Calculated properties

ordered CdS0.5Se0.5 (P3m1)
functional: PET-OMAD-S+D3(BJ) (machine-learned potential)
cell volume (4 atoms): 102.4 Å³

CsAg3Br4 (Pm-3m)
functional: PET-OMAD-S (machine-learned potential)
unit cell volume (Z = 1): 233.3 Å³
volume per atom: 29.16 Å³

Ca3PCl3 (Cmmm)
functional: BEEF-vdW
cell volume V: 379.4 Å³
number of formula units Z: 2

GeSi2O6 (C222)
functional: MACE-MPA-0 (machine-learned potential)
unit cell volume: 267.0 Å³
number of atoms in the cell: 18

NaCa2Fe2N3 (Cc)
functional: PET-OMat-S (machine-learned potential)
cell volume V: 467.1 Å³
number of atoms in the cell: 32

MoSn3S6Se2 (C2/m)
functional: r²SCAN
volume of the conventional unit cell: 578.4 Å³
number of formula units Z: 2

Pd5Hg (C2/m)
functional: MACE-MPA-0 (machine-learned potential)
conventional cell volume: 195.8 Å³
number of formula units Z: 2
volume per atom: 16.32 Å³

TiCu2 (Cmcm)
functional: r²SCAN
unit cell volume (12 atoms): 156.7 Å³
volume per atom: 13.06 Å³

Pb6HgSTe6 (R3m)
functional: GFN1-xTB (tight binding)
conventional cell volume (hexagonal axes, Z = 3): 1199 Å³
volume per atom: 28.54 Å³

In3Ga3As2Sb4 (Cm)
functional: GGA-PBE
unit cell volume (24 atoms): 740.9 Å³

CuNiVF6 (P42nm)
functional: PBE+U
volume of the conventional unit cell: 221.4 Å³
number of atoms in the cell: 18

Cd2ZnSeTe2 (Imm2)
functional: GGA-PBE
volume of the unit cell: 388.9 Å³
number of formula units Z: 2
volume per atom: 32.41 Å³

CsZnI3 (P-1)
functional: r²SCAN
unit-cell volume (10 atoms): 469.7 Å³

Ti2VO4 (C2/m)
functional: r²SCAN+U
unit cell volume (28 atoms): 324.0 Å³

YSc2InN4 (I-4m2)
functional: GGA-PBEsol
cell volume (16 atoms): 197.4 Å³
volume per atom: 12.34 Å³

CTi2 (P-3m1)
functional: mBEEF
unit-cell volume: 39.15 Å³
number of atoms in the cell: 3